formula	symmetry	case	method	average surface stress (fxx + fyy)/2 (positive in tension) [N/m]
Ba2ZnSb2	Ibam, #72	(010) surface, terminated by Ba over Sb	r²SCAN+rVV10	0.5
B2 PdAl	Pm-3m	(100) surface, ending in half a plane of Al over Pd	r2SCAN	1.9
CuTe2I	P21/c, #14	(100) surface, terminated by I over Cu	r²SCAN+rVV10	0.5
rock salt EuS	-	(110) surface, terminated by half a layer of EuS over EuS	r²SCAN+rVV10	0.3
Ag2BeSiS4	I-4	(110) surface, ending in half a plane of AgBe over S	r2SCAN	-0.1
ScNiAl2	Cmcm, #63	(021) surface, terminated by Sc over Al	r2SCAN	1.2
Ca6NbO8	Fm-3m, #225	(110) surface, terminated by half a layer of Ca over 2 O	r2SCAN	0.1
Ta6S	P-1, #2	(01-1) surface, terminated by Ta over Ta and TaS	r2SCAN	1.1
BaAg2SnS4	I222, #23	(011) surface, terminated by half a layer of Ba over S	r2SCAN	0.0
Ag6BiF12	P-1, #2	(010) surface, terminated by half a layer of F over Ag, half a layer of F and Ag	r2SCAN	0.2
LaZnPO	P4/nmm, #129	(101) surface, terminated by La over ZnO	r2SCAN	0.7
cubic perovskite SrSnO3	-	(210) surface, terminated by half a layer of SrO over SnO2	r2SCAN	1.5
Li3Pd	Fm-3m	(110) surface, ending in Li3Pd over Li3Pd	r2SCAN	0.5
HfCo6Ge6	P6/mmm, #191	(10-11) surface, terminated by half a layer of Hf over Ge	r2SCAN	2.4
NdRu2Ge2	I4/mmm	(001) surface, ending in half a plane of Nd over Ge	r2SCAN	0.4
wurtzite CdS	P63mc, #186	(21-30) surface, terminated by CdS over CdS	r²SCAN+rVV10	0.1
C6H2Cl3OTl	C2/c, #15	(20-1) surface, terminated by Cl over TlHOCl	r²SCAN+rVV10	0.0
Ca13Rh2	P-1, #2	(111) surface, terminated by Ca over Ca, Ca, Ca, Ca, Ca and Rh	r2SCAN	0.1
BPS4	I222	(011) surface, ending in S over S and BP	r²SCAN+rVV10	-0.1
ordered Mg0.25Cd0.25Zn0.5O	I-42m, #121	(102) surface, terminated by O over MgCdZn2O2	r2SCAN	-0.7
La2RhAl3	P63/mmc	(10-11) surface, ending in half a plane of Rh over 2 Al	r2SCAN	1.7
Mo2Ga2C	P63/mmc	(10-10) surface, ending in Ga (out of MoGa) over Mo (out of MoGa) and C	r2SCAN	1.3
Fe3O4	Imma, #74	(101) surface, terminated by half a layer of Fe over Fe and 4 O	r2SCAN	-2.3
Ca3Bi2O	Cmcm, #63	(021) surface, terminated by Bi over Ca	r²SCAN+rVV10	0.9
L12 VRh3	-	(111) surface, terminated by VRh3 over VRh3	r2SCAN	1.8
ScSe5	Cmcm, #63	(021) surface, terminated by Se over Se, Sc, Se and Se	r²SCAN+rVV10	-0.7
BiCu2O4	I41/a, #88	(110) surface, terminated by half a layer of Bi over O	r2SCAN	0.8
CaLaMgZn	P4mm, #99	(100) surface, terminated by half a layer of MgZn over CaLa	r2SCAN	0.7
Gd3Zn11	Immm, #71	(001) surface, terminated by Gd over 2 Zn	r2SCAN	0.9
ordered ScSe0.25S0.75	Cmmm, #65	(201) surface, terminated by Sc over Sc2SeS3	r2SCAN	2.2
Ca3Pd7Si4	C2/m	(112) surface, ending in PdSi2 over Pd	r2SCAN	1.2
Cu2AuGa	Pmmn, #59	(010) surface, terminated by half a layer of Cu over AuGa	r2SCAN	0.7